Computed values

At the PET-OMAD-S (machine-learned potential) level, TiNbC2 (space group P-6m2) shows a lowest Γ-point phonon frequency excluding acoustic modes (imaginary reported as negative) of 248.1 cm-1, an average linear thermal expansion coefficient at room temperature of 4.050 ppm/°C, an in-plane (⊥ c) coefficient of linear thermal expansion at room temperature of 3.559 ppm/°C, a linear thermal expansion coefficient parallel to the c axis at room temperature of 5.031 ppm/°C, a Grüneisen coefficient at a temperature of 300 K of 1.076 and a C<sub>p</sub>(300 K) of 71.80 J/(mol K).
At the PET-OMAD-S (machine-learned potential) level, cubic ordered Mg<sub>0.5</sub>Zn<sub>0.5</sub>Ag (space group Fm-3m, cubic) shows a lowest Γ-point phonon frequency excluding acoustic modes (imaginary reported as negative) of 98.29 cm-1, an average linear thermal expansion coefficient at room temperature of 23.30 ppm/°C, a Grüneisen coefficient at a temperature of 300 K of 2.452, a C<sub>p</sub>(300 K) of 50.18 J/(mol K) and an entropy (298.15 K) of 80.40 J/(mol K).
According to r²SCAN, ZrPtSi (space group Pnma) has a lowest Γ-point phonon frequency excluding acoustic modes (imaginary reported as negative) of 77.14 cm-1, an average linear thermal expansion coefficient at room temperature of 7.841 ppm/°C, a Grüneisen coefficient at a temperature of 300 K of 2.018, a C<sub>p</sub>(300 K) of 68.67 J/(mol K) and an entropy (298.15 K) of 87.78 J/(mol K).
At the PET-OMAD-S (machine-learned potential) level, tetragonal ordered AlP<sub>0.8</sub>As<sub>0.2</sub> (space group I-4m2, tetragonal) shows a lowest Γ-point phonon frequency excluding acoustic modes (imaginary reported as negative) of 81.34 cm-1, an average linear thermal expansion coefficient at room temperature of 2.331 ppm/°C, a Grüneisen coefficient at a temperature of 300 K of 0.334, a C<sub>p</sub>(300 K) of 42.08 J/(mol K) and an entropy (298.15 K) of 47.38 J/(mol K).
At the PBEsol level, orthorhombic IrAsTe (space group Pmn2<sub>1</sub>, orthorhombic) shows a lowest Γ-point phonon frequency excluding acoustic modes (imaginary reported as negative) of 95.42 cm-1, an average linear thermal expansion coefficient at room temperature of 6.111 ppm/°C, a Grüneisen coefficient at a temperature of 300 K of 1.420, a C<sub>p</sub>(300 K) of 70.74 J/(mol K) and an entropy (298.15 K) of 94.80 J/(mol K).
According to PET-OMAD-S (machine-learned potential), cubic germania (GeO<sub>2</sub>) (space group Pa-3, cubic) has a lowest Γ-point phonon frequency excluding acoustic modes (imaginary reported as negative) of 180.7 cm-1, an average linear thermal expansion coefficient at room temperature of 6.922 ppm/°C, a Grüneisen coefficient at a temperature of 300 K of 1.606, a C<sub>p</sub>(300 K) of 53.10 J/(mol K) and an entropy (298.15 K) of 42.72 J/(mol K). Experiment gives GeO2 (amorphous) a linear thermal expansion coefficient of 6.9 10⁻⁶/K (298 K) and a Grüneisen parameter of 0.2 (293 K). Experiment gives GeO2 (hexagonal, P3121) a heat capacity of 52.1 J/(mol K). Experiment gives GeO2 (phase not stated) a standard entropy of 39.7 J/(mol K) (298 K).
At the r²SCAN level, rhombohedral magnesium cyanamide (MgCN<sub>2</sub>) (space group R-3m, rhombohedral) shows a lowest Γ-point phonon frequency excluding acoustic modes (imaginary reported as negative) of 265.2 cm-1, an average linear thermal expansion coefficient at room temperature of 10.31 ppm/°C, an in-plane (⊥ c) coefficient of linear thermal expansion at room temperature of 14.03 ppm/°C, a linear thermal expansion coefficient parallel to the c axis at room temperature of 2.869 ppm/°C, a Grüneisen coefficient at a temperature of 300 K of 1.244 and a C<sub>p</sub>(300 K) of 64.56 J/(mol K).
At the r²SCAN level, cubic MgZrIrIn (space group F-43m, cubic) shows a lowest Γ-point phonon frequency excluding acoustic modes (imaginary reported as negative) of 128.5 cm-1, an average linear thermal expansion coefficient at room temperature of 10.02 ppm/°C, a Grüneisen coefficient at a temperature of 300 K of 1.963, a C<sub>p</sub>(300 K) of 95.04 J/(mol K) and an entropy (298.15 K) of 134.88 J/(mol K).